Simulation summary

compound & space group & method & remark & magnetic moment [μB/formula unit] \\
\hline
Ba8CoNb6O24 & P-3m1 & r2SCAN+U & - & 3.00 \\
Cs9Ni8O17 & C2/m & DFT-r2SCAN & the magnetic order is undecided & 1.00 \\
Ce-Cu-Pb compound CeCuPb & P6$_{3}$mc & DFT-r2SCAN & - & 0.00 \\
SrCaSi (strontium calcium silicide) & Pnma & LAK & - & 0.00 \\